r2SCAN predicts that the (11-1) surface of Lu2Ru2Sn (C2/c) has an E_ad (intact N₂, r2SCAN) of -1.62 eV.